Computed values

Compound, Space group, Functional, CIE L*, Redness (a*), Yellowness (b*), "CIE 1976 a,b chroma"
ScAu4Si2, Cmmm, r2SCAN, 78, 4, 1, 4
Sr2Ag5In4, Fmmm, r2SCAN, 83, -1, 1, 2
Hf5TaRu4, P4/mmm, r2SCAN, 77, 1, 5, 5
Sr5Pd2Ga, I4/mcm, r2SCAN, 78, -1, 1, 2
Cu-Ag compound CuAg9, "Pmmm, no. 47", r2SCAN, 97, -1, 11, 11
AgGe3Te4, "Imm2, no. 44", r²SCAN+rVV10, 87, 0.00, 2, 2
Pd-Zn-Bi compound Pd6Zn2Bi, "C2/m, no. 12", r2SCAN, 83, 1, 6, 6
Sr-Pt-Zn compound SrPtZn4, "P-6m2, no. 187", r2SCAN, 84, -2, 11, 11